Calculated properties

In$_6$Zr in Fm-3m was studied in PET-MAD-S 1.6 (machine-learned potential), where its unit-cell volume (28 atoms) equals 704.9 Å³ and its volume per atom equals 25.17 Å³.

Eu4OBr6 in P63mc was studied in r²SCAN+rVV10, where its unit-cell volume (Z = 2) equals 609.0 Å³ and its volume per atom equals 27.68 Å³.

Within PBEsol, AuAgSr$_2$O$_4$ in C2/m is found to have a unit-cell volume (Z = 2) of 245.0 Å³ and a volume per atom of 15.32 Å³.

GaIn$_2$Sc$_6$S$_3$ in C2/m was studied in OFR2, where its unit-cell volume (Z = 2) equals 478.2 Å³.